Simulation summary

r²SCAN predicts that PdP₃O₉ in Cc, no. 9 has an electrons per atom (filled shells, Pd 4d) of 8.0, a band centre from the valence band top (filled shells, Pd 4d) of -3.13 eV, an electrons per atom (filled shells, P 3p) of 1.0, a band centre from the valence band top (filled shells, P 3p) of -6.75 eV, an electrons per atom (filled shells, O 2p) of 4.8 and a band centre from the valence band top (filled shells, O 2p) of -4.25 eV.
r²SCAN gives Ca₂Ag₃Ga₄Al in P4̄m2, no. 115 an electrons per atom (filled shells, Ag 4d) of 9.7, a band centre from the Fermi level (filled shells, Ag 4d) of -5.41 eV, an electrons per atom (filled shells, Ga 4s) of 1.3, a band centre from the Fermi level (filled shells, Ga 4s) of -6.30 eV, an electrons per atom (filled shells, Ga 4p) of 2.6 and a band centre from the Fermi level (filled shells, Ga 4p) of -2.65 eV.
r²SCAN predicts that CaTi2O5 in Cmcm has an electrons per atom (filled shells, Ti 3d) of 2.0, a band centre from the valence band top (filled shells, Ti 3d) of -2.83 eV, an electrons per atom (filled shells, O 2p) of 5.0 and a band centre from the valence band top (filled shells, O 2p) of -1.99 eV.
r²SCAN predicts that Y₃ScIn₄ in P4/mmm, no. 123 has an electrons per atom (filled shells, In 5p) of 2.3 and a band centre from the Fermi level (filled shells, In 5p) of -2.42 eV.
r²SCAN gives GdSc(BO₃)₂ in R3̄, no. 148 an electrons per atom (filled shells, B 2p) of 1.0, a band centre from the valence band top (filled shells, B 2p) of -4.38 eV, an electrons per atom (filled shells, O 2p) of 4.9 and a band centre from the valence band top (filled shells, O 2p) of -2.65 eV.
r²SCAN predicts that Sc₂HfIr₅B₂ in P4/mbm, no. 127 has an electrons per atom (filled shells, Sc 3d) of 1.8, a band centre from the Fermi level (filled shells, Sc 3d) of -3.18 eV, an electrons per atom (filled shells, Hf 5d) of 3.0, a band centre from the Fermi level (filled shells, Hf 5d) of -3.58 eV, an electrons per atom (filled shells, Ir 5d) of 7.9 and a band centre from the Fermi level (filled shells, Ir 5d) of -3.79 eV.
r2SCAN+rVV10 predicts that C₁₀H₂₁Br₂N₃ in P2₁, no. 4 has an electrons per atom (filled shells, Br 4p) of 5.7 and a band centre from the valence band top (filled shells, Br 4p) of -0.24 eV.
r²SCAN predicts that ZrNi₆In in P4/mmm, no. 123 has an electrons per atom (filled shells, In 5p) of 2.5 and a band centre from the Fermi level (filled shells, In 5p) of -4.02 eV.